Within PET-OMAD-S (machine-learned potential), rhombohedral Al1 N2 Sb1 [R-3m, rhombohedral] is found to have a volume of 11.5 Å³/atom.
A nanosheet of monoclinic Mo1 S2 Se2 W1 [Pm, monoclinic] (1-layer) was studied in r2SCAN+D3(BJ), where its cleavage energy equals 0.44 J/m2.
orthorhombic P1 Ru1 Ta1 [Pnma, orthorhombic] (ISPIN = 1) was studied in r²SCAN, where its density equals 12.42 g/cm³, its cohesive energy equals 6.72 eV/atom and its states at Fermi level equals 0.198 per eV per atom.
Within PET-OMAD-S (machine-learned potential), L12 YPt3 is found to have a lowest optical phonon at the zone centre (negative if imaginary) of 121.9 cm⁻¹.